HSE06 run on NiPdMgO4 [No. 74] finished: density of states within about 0.4 eV of the Fermi energy = 0.001 states/eV per atom, largest single-site spin moment (m_max) = 1.732 μ_B
SG4 run on Al2VHf [No. 123], Vac_V (q = 0) defect, 32-atom cell finished: density of states within about 0.4 eV of the Fermi energy = 0.788 states/eV per atom
HSE06 run on ordered Sn0.6Ge0.4 [No. 5], In_Sn defect (site 1 of 6), 1 in 18 finished: density of states within about 0.4 eV of the Fermi energy = 0.134 states/eV per atom
N12 run on ordered Sr2Au3Al0.5Ga0.5 [No. 42] finished: density of states within about 0.4 eV of the Fermi energy = 0.518 states/eV per atom
EV93 run on GaAl5Au3La3 [No. 8] finished: density of states within about 0.4 eV of the Fermi energy = 0.523 states/eV per atom
r²SCAN+SOC run on La3Pd [Pnma] finished: density of states within about 0.4 eV of the Fermi energy = 1.168 states/eV per atom
vdW-DF-cx run on Ga2AlN2Sb [P63mc] (remark: doubtful) finished: density of states within about 0.4 eV of the Fermi energy = 0.195 states/eV per atom
HISS run on OsPuB4 [No. 65] (remark: not the ground state) finished: density of states within about 0.4 eV of the Fermi energy = 0.084 states/eV per atom, spin polarization near EF = 6.29 %, largest single-site spin moment (m_max) = 4.475 μ_B
GGA-PBEsol run on Al5Ru6W [No. 65] finished: density of states within about 0.4 eV of the Fermi energy = 0.533 states/eV per atom, Hill shear modulus = 123.3 GPa, aggregate Young's modulus Y (VRH) = 315.9 GPa, Poisson's ratio (Hill) = 0.281, longitudinal acoustic velocity (polycrystalline average) = 6.514 km s⁻¹, vt (polycrystal) = 3.597 km s⁻¹
LDA run on Zn3MnSr [No. 221] (remark: not the ground state) finished: density of states within about 0.4 eV of the Fermi energy = 0.983 states/eV per atom, largest single-site spin moment (m_max) = 2.444 μ_B
r²SCAN+rVV10 run on NiIr2Mo3 [No. 38] finished: density of states within about 0.4 eV of the Fermi energy = 0.801 states/eV per atom
GGA-PBEsol run on AuCuV10 [No. 12], +3% shear strain between [010] and [100] finished: density of states within about 0.4 eV of the Fermi energy = 1.075 states/eV per atom, strain energy Es = 2.772 meV atom⁻¹, shearing stress = 2.229 GPa